First-principles data

With HSE06, we obtain for the iridium tantalum oxide IrTaO4 (No. 109) a C13 of 215.6 GPa, a C33 of 370.4 GPa, a C44 of 95.78 GPa, a Poisson's ratio (Voigt–Reuss–Hill average) of 0.341, a longitudinal sound velocity vl (polycrystalline) of 6.104 km s⁻¹ and a vt (polycrystal) of 2.997 km s⁻¹. With PBEsol, we obtain for Y2PtCu intermetallic (No. 123) a C13 of 78.38 GPa, a C33 of 147.5 GPa, a C44 of 42.93 GPa, a directionally averaged bare plasma frequency of 5.697 eV, a ħω_p,ab of 5.521 eV and a ħω_p,c of 6.033 eV. Calculations on IrPt intermetallic (No. 141) with r2SCAN yield a C13 of 242.5 GPa, a C33 of 491.0 GPa, a C44 of 163.7 GPa, a Poisson's ratio (Voigt–Reuss–Hill average) of 0.305, a longitudinal sound velocity vl (polycrystalline) of 4.876 km s⁻¹ and a vt (polycrystal) of 2.584 km s⁻¹. Calculations on Cs2SnCl3I (No. 107) with LDA yield a C13 of 8.26 GPa, a C33 of 35.20 GPa, a C44 of 1.27 GPa and a Poisson's ratio (Voigt–Reuss–Hill average) of 0.366. With PBEsol, we obtain for Sc2GeTe (No. 166) a C13 of 53.70 GPa, a C33 of 114.7 GPa, a C44 of 58.66 GPa, a directionally averaged bare plasma frequency of 2.761 eV, a ħω_p,ab of 2.816 eV and a ħω_p,c of 2.647 eV. With PBEsol, we obtain for AuGaS2 (R-3m) a C13 of 55.10 GPa, a C33 of 328.4 GPa, a C44 of 8.96 GPa and a Poisson's ratio (Voigt–Reuss–Hill average) of 0.368. With PBEsol, we obtain for Li2Ba2SbBi (P-6m2) a C13 of 20.08 GPa, a C33 of 42.51 GPa, a C44 of 26.90 GPa, a Poisson's ratio (Voigt–Reuss–Hill average) of 0.195, a longitudinal sound velocity vl (polycrystalline) of 3.417 km s⁻¹ and a vt (polycrystal) of 2.103 km s⁻¹. With AM05, we obtain for the zirconium bismuth arsenide Zr2BiAs (No. 166) a C13 of 83.69 GPa, a C33 of 153.0 GPa, a C44 of 79.22 GPa, a Poisson's ratio (Voigt–Reuss–Hill average) of 0.289, a longitudinal sound velocity vl (polycrystalline) of 4.505 km s⁻¹ and a vt (polycrystal) of 2.455 km s⁻¹.